First-principles data

[PET-MAD-S 1.6+D3(BJ) (machine-learned potential)] W3S2Se4 (space group P3m1): unit-cell volume = 181.7 Å³, number of formula units Z = 1
[HSE06] MgSnN2 (space group Cmmm, #65): unit cell volume (16 atoms) = 230.9 Å³
[SevenNet-l3i5 (machine-learned potential)] MgGeN2 (space group P3m1): unit cell volume (Z = 1) = 49.22 Å³
[SevenNet-0 (machine-learned potential)] M-type GdTaO4 (space group C2/c): unit-cell volume = 311.4 Å³, number of formula units Z = 4, volume per atom = 12.98 Å³
[LDA] MgLaAg2 (space group R-3m, #166): cell volume V (hexagonal axes) = 268.3 Å³, number of formula units Z = 3
[r²SCAN] Ti6VFe5N2 (space group R-3m): unit cell volume (hexagonal axes) = 1049 Å³, number of formula units Z = 6, volume per atom = 12.49 Å³
[r²SCAN] GdHS (space group P-6m2, #187): conventional cell volume (3 atoms) = 47.10 Å³
[GGA-PBEsol] Zr3W2 (space group I4/mmm, #139): conventional cell volume (10 atoms) = 190.7 Å³, volume per atom = 19.07 Å³